Computed values

formula, symmetry, case, theory, remark, result
La2CoAg, P21/m, "+1.5% uniaxial strain along [010], other dimensions held", PET-OMat-S (machine-learned potential), doubtful: it relaxed to a cell whose proportions differ from the given one's by over 8%, "energy relative to the unstrained cell 0.909 meV/atom; uniaxial stress, positive in tension 0.735 GPa"
Mg7Zn, P-6m2, -1% uniaxial strain along [1-100], SevenNet-0 (machine-learned potential), -, "energy relative to the unstrained cell 0.178 meV/atom; uniaxial stress, positive in tension -0.255 GPa"
orthorhombic TaLaO4, -, [100] axis strained uniaxially by +3%, PBEsol, -, "energy relative to the unstrained cell 11.75 meV/atom; uniaxial stress, positive in tension 9.354 GPa"
AlIn3P3As, Amm2, -1.2% (010) biaxial strain, SCAN+rVV10, -, "energy relative to the unstrained cell 3.439 meV/atom; mean in-plane stress, positive in tension -1.585 GPa"
FeN4, P-1, -3% (001) biaxial strain, PET-OMat-S (machine-learned potential), -, "energy relative to the unstrained cell 28.53 meV/atom; mean in-plane stress, positive in tension -21.75 GPa"
AlInCu2S4, I-42m, [001] axis strained uniaxially by -1.5%, PBEsol, -, "energy relative to the unstrained cell 0.736 meV/atom; uniaxial stress, positive in tension -0.803 GPa"
Sn2Al2Se3S, Fmm2, "under uniaxial strain of -4.5% in the [010] direction, other dimensions fixed", PET-OMat-S (machine-learned potential), -, "energy relative to the unstrained cell 9.857 meV/atom; uniaxial stress, positive in tension -2.790 GPa"
Sr4Br3Cl5, Pm, sheared by +3.6% between the [100] and [010] axes, SevenNet-0 (machine-learned potential), -, energy relative to the unstrained cell 1.095 meV/atom; shear stress 0.294 GPa
Mg5ZnSe3Te3, P3m1, -0.75% biaxial strain in the (11-20) plane, PET-MAD-S 1.6 (machine-learned potential), -, "energy relative to the unstrained cell 0.721 meV/atom; mean in-plane stress, positive in tension -0.512 GPa"
Al4InN2P3, R3m, "under biaxial strain of +3% in the (10-10) plane, other dimensions fixed", r2SCAN+rVV10, -, "energy relative to the unstrained cell 23.93 meV/atom; mean in-plane stress, positive in tension 6.920 GPa"
BiAgF4, I41/amd, +0.8% (001) biaxial strain, PBEsol+D3, -, "energy relative to the unstrained cell 0.723 meV/atom; mean in-plane stress, positive in tension 0.984 GPa"
Al4P2AsSb, Amm2, -1.5% biaxial strain in the (001) plane, rSCAN, -, "energy relative to the unstrained cell 4.074 meV/atom; mean in-plane stress, positive in tension -1.889 GPa"